| Formula | Symmetry | System | measured | Functional | Remark | Result |
|---|---|---|---|---|---|---|
| antifluorite Rb2O | Fm-3m | (110) surface, 14.2 Å film | - | r2SCAN+SOC | - | surface energy 0.30 J/m² |
| Na3AsS3 (sodium thioarsenite) | P2_13 | H interstitial (H(i)) | - | r2SCAN with HSE06 band edges | - | transition level above valence band (+1/0) 1.70 eV; transition level below conduction band (+1/0) 1.73 eV; transition level above valence band (0/-1) 1.95 eV; transition level below conduction band (0/-1) 1.49 eV |
| Pd9Sc2Ca | R-3m | - | - | r2SCAN meta-GGA | - | reflectance (450 nm) 53 %; reflectance (550 nm) 55 %; reflectance (633 nm) 60 %; reflectance (650 nm) 61 % |
| AgMgF3 | R-3c | (10-14) surface, ending in F over AgMgF | - | r2SCAN meta-GGA | - | filled surface states above valence top 0.33 eV; tensile surface stress averaged over directions 0.9 N/m |
| Cu2BaS2 | Pnma | - | - | r2SCAN meta-GGA | - | mean linear thermal expansion (100 K) 17.0 ppm/K; mean linear thermal expansion (200 K) 21.0 ppm/K; mean linear thermal expansion (300 K) 23.0 ppm/K; mean linear thermal expansion (400 K) 23.0 ppm/K; mean linear thermal expansion (500 K) 23.0 ppm/K; mean linear thermal expansion (700 K) 23.0 ppm/K |
| PdAu7 | Fm-3m | - | - | r2SCAN meta-GGA | - | states at the Fermi level per eV per atom of its element (Pd 4d) 0.22; states at the Fermi level per eV per atom of its element (Au 5d) 0.098 |
| Ta3Zn | Pm-3n | - | - | HSE06 hybrid DFT | - | formation energy 0.09 eV per atom |
| AlIn2P3 | I-4m2 | temperature: 600 K | - | r2SCAN meta-GGA | - | frequency below which heat is carried in 100 nm grains (50%) 71 cm-1; frequency below which heat is carried in 100 nm grains (90%) 176 cm-1 |
| In6IrSr | Pmma | - | - | r2SCAN meta-GGA | - | mean Bader charge (Sr) 1.35 e; mean Bader charge (Ir) -1.38 e; mean Bader charge (In) 0.00 e |
| Zr2Sr3O7 | I4/mmm | - | - | r2SCAN meta-GGA | has imaginary modes; without LO-TO splitting | highest zone-center phonon 724 cm⁻¹ |
| Ir2MgO6 | P4_2/mnm | - | - | r2SCAN meta-GGA | - | elastic constant (C11) 273 GPa; elastic constant (C12) 205 GPa; elastic constant (C13) 164 GPa; elastic constant (C33) 452 GPa; elastic constant (C44) 109 GPa; elastic constant (C66) 207 GPa |
| MgAu7 | Fm-3m | - | - | r2SCAN meta-GGA | metallic, and in good metals electrons carry most of the heat | bulk over shear modulus 7.59; longitudinal sound speed 3.14 km/s; transverse sound speed 1.05 km/s; mean sound speed 1.19 km/s; Debye temperature 137 K; minimum lattice thermal conductivity 0.43 W/(m K) |
| SrLu2O4 (strontium lutetium oxide) | Pnma | missing O atom (v(O)), Wyckoff site 4c, atomic coordinates 0.48, 0.25, 0.28 | - | HSE06 hybrid DFT | further charges may be stable | transition level above valence band (+2/+1) 2.81 eV; transition level below conduction band (+2/+1) 2.49 eV; transition level above valence band (+1/0) 3.95 eV; transition level below conduction band (+1/0) 1.35 eV |
| Y5Se5S2 | C2/m | - | - | r2SCAN+rVV10 | - | nearest neighbours (Y–S) 2.68 Å; nearest neighbours (Y–Se) 2.79 Å |
| CoTlCs2F6 | Immm | - | - | r2SCAN+U | - | Curie Weiss temperature -45 K |
| Ca2SrSbO6 | P1 | - | - | HSE06 hybrid DFT | - | theoretical band gap 1.98 eV |
| CuV2O6 (copper metavanadate) | C2/c | temperature: 300 K | - | r2SCAN meta-GGA | - | median speed (heat carriers) 2.5 km/s |
| MoTe2 (molybdenum ditelluride) | Cmce | - | - | r2SCAN+rVV10 | - | electron mass (along b) 0.62 m_e; electron mass (along c) 0.69 m_e; electron mass (along a) 0.73 m_e |
| SrNi3(CO3)4 | R32 | - | - | HSE06 hybrid DFT | - | sizes of the largest moments within atomic spheres (Ni) 1.74 μB |
| NaScS2 | Fd-3m | temperature: 300 | - | Boltzmann equation in PET-MAD, on a structure that the potential relaxed and DFT didn't | - | mean lattice thermal conductivity at 300 K by the Boltzmann equation in a learned potential 5.31 W/(m K); lattice thermal conductivity in its best direction at 300 K by the Boltzmann equation in a learned potential 5.31 W/(m K); lattice thermal conductivity in its worst direction at 300 K by the Boltzmann equation in a learned potential 5.31 W/(m K); ratio of the best direction's lattice thermal conductivity to the worst's at 300 K by the Boltzmann equation in a learned potential 1.00; mean lattice thermal conductivity with one isotope of each element at 300 K by the Boltzmann equation in a learned potential 5.33 W/(m K); mean width of the phonons, as a share of their frequency, at 300 K by the Boltzmann equation in a learned potential 1.17 % |
| W2FeYO8 | P-1 | - | - | r2SCAN+U | - | energy above hull 32 meV/atom; density 7.37 g/cm³ |
| YbNdS3 | Cmcm | temperature: 600 K | - | r2SCAN meta-GGA | - | lattice thermal conductivity (a) 1.9 W/(m K); lattice thermal conductivity (b) 0.95 W/(m K); lattice thermal conductivity (c) 0.87 W/(m K) |
| ZrBa2O2Se2 | I4/mmm | at the lattice parameters of Sr2ZrO2Se2 | - | GGA-PBEsol | - | theoretical smallest direct gap 1.281 eV |
| Ba4Se3S | Pmmm | - | - | r2SCAN+rVV10 | - | energy above hull 6 meV/atom; cohesive energy 4.91 eV/atom; density 4.82 g/cm³ |
| TlCeO(PO4) | C2/c | - | - | r2SCAN meta-GGA | - | field gradient Vzz (Tl) -14.0 ×10²¹ V/m²; field gradient's asymmetry (Tl) 0.74; field gradient Vzz (Ce) 25.2 ×10²¹ V/m²; field gradient's asymmetry (Ce) 0.54; field gradient Vzz (P) 0.59 ×10²¹ V/m²; field gradient's asymmetry (P) 0.19 |
| S (sulfur) | Fddd | - | - | r2SCAN+rVV10 | - | electron mass (along a) 0.62 m_e; electron mass (along c) 1.1 m_e; electron mass (along b) 2.1 m_e |
| SnMn3Sc2 | C2/m | - | - | r2SCAN meta-GGA | - | volume 18.5 Å³ per atom |
| Zn2ZrSc | Cmcm | - | - | r2SCAN meta-GGA | - | field gradient Vzz (Sc) 0.95 ×10²¹ V/m²; field gradient's asymmetry (Sc) 0.70; quadrupole coupling size (Sc) 5.05 MHz; highest NQR line (Sc) 1.03 MHz; field gradient Vzz (Zr) -2.18 ×10²¹ V/m²; field gradient's asymmetry (Zr) 0.02 |
| Si2Te3 | P-31m | - | Si2Te3 (hexagonal, P-31c): density 4.5 g/cm³ | r2SCAN+rVV10 | - | shear modulus 14.5 GPa; Young's modulus 37.8 GPa; Poisson ratio 0.30; density 5.15 g/cm³; hydrostatic bulk modulus 27.5 GPa; universal anisotropy index 4.0 |
| AmKFr2F6 | Fm-3m | - | - | r2SCAN meta-GGA | - | energy above hull 0.0 meV/atom; density 6.17 g/cm³; formation energy with spin-orbit coupling -3.353 eV/atom |
| anti-ThCr2Si2-type BiLa2O2 | - | substitutional Li on the Bi site (Li(Bi)), 1 in every 5 substituted | - | HSE06 hybrid DFT | - | density of states within about 0.4 eV of the Fermi level 0.155 states/eV per atom |
| Ba4AsSe2Br | P2/m | at the lattice parameters of Ba4AsSe2Cl | - | HSE06 hybrid DFT | - | lowest optical phonon at the zone centre (negative if imaginary) 50.25 cm⁻¹ |